First-principles data

According to r²SCAN, C15 UIr2 has a shortest Ir–Ir distance of 2.66 angstrom and a minimum uranium–iridium bond distance d_min of 3.12 angstrom.

At the r²SCAN level, AgAs2O6 (space group C2/m, No. 12) shows a minimum arsenic–oxygen bond distance d_min of 1.82 angstrom and a minimum silver–oxygen bond distance d_min of 2.13 angstrom.

According to r²SCAN, Cr2MnAuN (space group Pmm2) has a minimum chromium–nitrogen bond distance d_min of 2.00 angstrom, a minimum manganese–nitrogen bond distance d_min of 2.02 angstrom and a minimum manganese–gold bond distance d_min of 2.76 angstrom.

At the r²SCAN level, Y3RhSn3 (space group C2/m) shows a minimum rhodium–tin bond distance d_min of 2.63 angstrom, a shortest Sn–Sn distance of 2.96 angstrom, a minimum yttrium–tin bond distance d_min of 3.04 angstrom and a minimum yttrium–rhodium bond distance d_min of 3.13 angstrom.

At the r²SCAN level, Rb2ZrH6 (space group Ama2, No. 40) shows a minimum zirconium–hydrogen bond distance d_min of 1.93 angstrom, a shortest H–H distance of 2.12 angstrom and a minimum rubidium–hydrogen bond distance d_min of 2.73 angstrom.

According to r2SCAN+rVV10, La2AgGaTe5 (space group Cmc2_1, No. 36) has a minimum gallium–tellurium bond distance d_min of 2.60 angstrom, a minimum silver–tellurium bond distance d_min of 2.80 angstrom and a minimum lanthanum–tellurium bond distance d_min of 3.18 angstrom.

At the r²SCAN level, Ag3Cd2GeO6 (space group C2/m) shows a minimum germanium–oxygen bond distance d_min of 1.91 angstrom, a minimum silver–oxygen bond distance d_min of 2.04 angstrom and a minimum cadmium–oxygen bond distance d_min of 2.28 angstrom.

At the r²SCAN level, Cu2ZnGa (space group Pmmn, No. 59) shows a minimum copper–gallium bond distance d_min of 2.57 angstrom and a minimum copper–zinc bond distance d_min of 2.58 angstrom.